tetragonal Ti-W-Cr compound Ti2WCr3 [P4/mmm, no. 123] was studied in DFT (LDA), where its magnetic moment equals 0.0 μ_B/atom.

Within DFT (r2SCAN), orthorhombic lanthanum gold germanide (La6AuGe2) [Immm, no. 71] is found to have a magnetic moment of 0.0 μ_B/atom.

Within r2SCAN+U, Y7InMo8F48 [R-3] (remark: the magnetic order is undecided) is found to have a magnetic moment of 0.0 μ_B/atom.

monoclinic lutetium indium telluride (Lu4InTe3) [P2/c, no. 13] was studied in DFT (PBEsol), where its magnetic moment equals 0.0 μ_B/atom.

Within DFT (r2SCAN), monoclinic ordered Sr1.5Ca0.5NCl [Cm, no. 8] is found to have a magnetic moment of 0.0 μ_B/atom.

monoclinic Ba-Rh-Ag compound Ba3RhAg [P21/m, no. 11] was studied in DFT (r2SCAN), where its magnetic moment equals 0.0 μ_B/atom.

rhombohedral Y5CN4 [R-3m, no. 166] was studied in DFT (r2SCAN), where its magnetic moment equals 0.0 μ_B/atom.

rhombohedral iron zinc lead oxide (FeZnPb2O6) [R3, no. 146] was studied in hybrid DFT (HSE06), where its magnetic moment equals 0.4 μ_B/atom.